Simulation summary

D022 TiAl<sub>3</sub> in I4/mmm, #139 was studied in DFT-r2SCAN, where its cell volume (Z = 2) equals 125.0 Å³.

Within DFT-r2SCAN, NaLiZn2N2 in R-3m is found to have a cell volume (hexagonal axes) of 234.4 Å³ and a number of formula units Z of 3.

Within MS1, BaSnN<sub>2</sub> in P4/nmm, #129 is found to have a cell volume of 144.0 Å³ and a number of formula units Z of 2.

YSe<sub>2</sub> in P4/nmm, #129 was studied in PET-MAD-S 1.6 (machine-learned potential), where its cell volume (6 atoms) equals 136.8 Å³.

Pb<sub>2</sub>HgS<sub>2</sub>I<sub>2</sub> in C2/m, #12 was studied in PET-MAD-S 1.6+D3(BJ) (machine-learned potential), where its cell volume (Z = 2) equals 451.6 Å³.

NiCu<sub>5</sub> in C2/m, #12 was studied in PET-OMAD-S (machine-learned potential), where its cell volume equals 133.3 Å³ and its number of formula units Z equals 2.

TaPt<sub>2</sub>S<sub>2</sub>Se<sub>4</sub> in Cm, #8 was studied in r2SCAN+D3(BJ), where its cell volume (18 atoms) equals 372.3 Å³.

Ba<sub>4</sub>N<sub>2</sub>HI in R-3m, #166 was studied in DFT-PBEsol, where its cell volume (hexagonal axes, 24 atoms) equals 640.2 Å³ and its volume per atom equals 26.67 Å³.